DFT results

Calculations on TiV<sub>2</sub>Ir (P4<sub>2</sub>/mmc) with DFT (r2SCAN) yield an E_above_hull of 43 meV atom⁻¹, a cohesive energy (E<sub>coh</sub>) of 5.86 eV/atom, a Fermi-level density of states of 0.63 per eV per atom, a bare Sommerfeld coefficient of 5.92 mJ/(mol K²), a ρ<sub>calc</sub> of 10.06 g/cm3 and a formation enthalpy with spin-orbit coupling of -0.580 eV/atom.
With DFT (r2SCAN), we obtain for Ni<sub>6</sub>GaGe (P4/mmm) an E_above_hull of 0.0 meV atom⁻¹, a cohesive energy (E<sub>coh</sub>) of 4.59 eV/atom, a Fermi-level density of states of 0.63 per eV per atom, a bare Sommerfeld coefficient of 12.00 mJ/(mol K²) and a ρ<sub>calc</sub> of 9.29 g/cm3.
With DFT (r2SCAN), we obtain for MgAg<sub>7</sub> (Fm-3m) an E_above_hull of 14 meV atom⁻¹, a cohesive energy (E<sub>coh</sub>) of 2.78 eV/atom, a Fermi-level density of states of 0.30 per eV per atom, a bare Sommerfeld coefficient of 5.68 mJ/(mol K²) and a ρ<sub>calc</sub> of 9.31 g/cm3.
With DFT (r2SCAN), we obtain for Ba<sub>4</sub>Ca<sub>5</sub> (I4/mmm) an E_above_hull of 34 meV atom⁻¹, a cohesive energy (E<sub>coh</sub>) of 2.03 eV/atom, a Fermi-level density of states of 1.21 per eV per atom, a bare Sommerfeld coefficient of 25.65 mJ/(mol K²) and a ρ<sub>calc</sub> of 2.60 g/cm3.